Simulation summary

Q: What does r²SCAN give for VTi5C4 in C2/m (remark: metallic, and in good metals electrons carry most of the heat)?
A: The electronic thermal conductivity by Wiedemann Franz at 300 K is 9.4 W/(m K), the bulk over shear modulus is 2.15, the longitudinal sound speed is 8.01 km/s, the transverse sound speed is 4.29 km/s, the mean sound speed is 4.79 km/s, the Debye temperature is 628 K and the minimum lattice thermal conductivity is 1.8 W/(m K).